First-principles data

Crystal & Symmetry & Method & Absorption cross section per unit volume of a small sphere in water from 400 to 700 nm [μm²/μm³] & Absorption cross section per unit volume of a small sphere in water from 700 to 1350 nm [μm²/μm³] \\
\hline
La2Rh3InAs4 & P-4m2 & r²SCAN & 15 & 6.7 \\
Pt3Cu4 & R-3 & r²SCAN & 18 & 4.2 \\
LaSc2Zr & Pmmm & r²SCAN & 17 & 4.8 \\
Pd2Cu2Ag2Au & C2/m & r²SCAN & 22 & 5.0 \\
Ba2IrBiN & P4/mmm & r2SCAN+rVV10 & 20 & 4.9 \\
NiPdPt2 & R-3m & r²SCAN & 14 & 2.6 \\
Ca2PtSn & P21/m & r²SCAN & 24 & 5.4 \\
CaScAl & P63/mmc & r²SCAN & 24 & 5.0 \\
LaPtSi & P213 & r²SCAN & 16 & 4.4 \\
Y3Ni3Al8 & C2/m & r²SCAN & 14 & 4.8 \\
Ga3Bi & P63/mmc & r²SCAN & 6.5 & 1.6 \\
Zr2RhAs & P21/m & r²SCAN & 13 & 6.2 \\
Ti5Sn3Si & P63/mcm & r²SCAN & 14 & 4.9 \\
La3Cu2Al2 & Immm & r²SCAN & 22 & 5.0 \\
Mg2ZrPt5 & I4/mmm & r²SCAN & 8.9 & 4.4 \\
Ca3LaAu4 & Im-3m & r²SCAN & 38 & 7.1 \\